DFT results

PBEsol+DMFT predicts that TiMoN<sub>2</sub> (No. 174) has an electronic heat capacity coefficient γ of 2.076 mJ/(mol K²).

PBEsol+DMFT gives the IrRhCoAl<sub>3</sub> (110) surface (No. 99) (8.3 Å film) an electronic heat capacity coefficient γ of 11.214 mJ/(mol K²).

PBEsol+DMFT gives Fe<sub>6</sub>GaGe (No. 187) an electronic heat capacity coefficient γ of 220.24 mJ/(mol K²).

PBEsol+DMFT predicts that Co<sub>3</sub>Ni (No. 166) has an electronic heat capacity coefficient γ of 62.64 mJ/(mol K²).